## Ga2Al2NAs3 (space group P-4m2), under biaxial strain of +2.25% in the (001) plane
r2SCAN meta-GGA results
volume per atom: 19.9 Å^3/atom

## AgGe2AsS6 (space group C2/c)
r2SCAN meta-GGA results
volume per atom: 22.4 Å^3/atom

## GaAl3SbAs3 (space group P3m1), +1.2% biaxial strain in the (0001) plane
HSE06 hybrid DFT results
volume per atom: 24.9 Å^3/atom

## Sr2FeTiO6 (space group Fm-3m)
r2SCAN+U results
volume per atom: 11.7 Å^3/atom